DFT results

Li1 Mg1 P1 (space group P4/nmm) was studied in hybrid DFT (HSE06), where its cell volume (6 atoms) equals 109.4 Å³.

Within PET-OMat-S (machine-learned potential), VNb2 (space group P-3m1) is found to have a volume of the unit cell of 50.46 Å³ and a number of atoms in the cell of 3.

Within DFT (r2SCAN), Mg6ZnIn (space group P-6m2) is found to have a unit-cell volume of 167.8 Å³, a number of formula units Z of 1 and a volume per atom of 20.97 Å³.

Within DFT (r2SCAN), RbAu (space group I41/amd) is found to have a cell volume of 586.9 Å³, a number of formula units Z of 8 and a volume per atom of 36.68 Å³.

Within r2SCAN+D3(BJ), LaOI (space group P4/nmm) is found to have a conventional cell volume of 157.8 Å³ and a number of formula units Z of 2.

Cr1 Nb2 Ru3 (space group R-3m) was studied in DFT (PBEsol), where its cell volume (hexagonal axes, Z = 3) equals 264.1 Å³.

Within DFT (LDA), Au2 Ba1 Mg2 (space group I4/mmm) is found to have a conventional cell volume of 236.8 Å³ and a number of atoms in the cell of 10.

rock-salt ZnO was studied in rev-vdW-DF2, where its volume of the unit cell equals 79.91 Å³, its number of formula units Z equals 4 and its volume per atom equals 9.988 Å³.

Mo1 Si8 Ta1 Ti1 V1 (space group Pmm2) was studied in PET-MAD-S 1.6 (machine-learned potential), where its cell volume V equals 165.2 Å³ and its number of atoms in the cell equals 12.

SrMg2P2 (space group P-3m1) was studied in DFT (LDA), where its volume of the unit cell (5 atoms) equals 110.7 Å³ and its volume per atom equals 22.13 Å³.

Hg2 Se1 (space group P-3m1) was studied in r2SCAN+rVV10, where its unit cell volume (Z = 1) equals 71.91 Å³.

Pb4CdTe5 (space group I4/mmm) was studied in DFT (PBEsol), where its unit-cell volume (20 atoms) equals 644.5 Å³.

Within DFT (r2SCAN), Mo2 O8 Zr1 (space group P-3m1) is found to have a unit cell volume of 184.1 Å³ and a number of atoms in the cell of 11.

VWCoIr (space group Pmmm) was studied in DFT (r2SCAN), where its unit cell volume (4 atoms) equals 53.40 Å³.

In1 V2 (space group I4/mmm) was studied in N12, where its unit cell volume equals 94.20 Å³, its number of atoms in the cell equals 6 and its volume per atom equals 15.70 Å³.

Within DFT (r2SCAN), Al1 N4 Na1 Si2 (space group P2<sub>1</sub>) is found to have a cell volume of 169.3 Å³, a number of formula units Z of 2 and a volume per atom of 10.58 Å³.

TlLaThS4 (space group I212121) was studied in r2SCAN+rVV10, where its unit cell volume equals 674.0 Å³ and its number of atoms in the cell equals 28.

Within DFT (PBEsol), Sr2CaMgCu4Sb4 (space group C2/m) is found to have a unit cell volume of 544.3 Å³ and a number of formula units Z of 2.

ordered Mg<sub>0.8</sub>Zn<sub>0.2</sub>O (space group I4/m) was studied in hybrid DFT (HSE06), where its conventional cell volume equals 187.4 Å³, its number of atoms in the cell equals 20 and its volume per atom equals 9.370 Å³.

Gd2 Ir1 O5 (space group C2/m) was studied in DFT (r2SCAN), where its unit cell volume (32 atoms) equals 443.8 Å³.

Al2 Ca1 Pt3 (space group P6/mmm) was studied in vdW-DF2, where its volume of the unit cell (Z = 1) equals 115.9 Å³.

Within DFT (r2SCAN), Ge3 O16 Sn1 W4 (space group R3) is found to have a cell volume V (hexagonal axes, 72 atoms) of 1176 Å³.

Ba2 Ca1 O3 (space group C2/c) was studied in r2SCAN+D4, where its unit cell volume (48 atoms) equals 966.0 Å³.

Within PET-OMat-S+D3(BJ) (machine-learned potential), Al1 Au4 Ti4 Tl3 (space group P-43m) is found to have a unit-cell volume of 244.0 Å³, a number of atoms in the cell of 12 and a volume per atom of 20.33 Å³.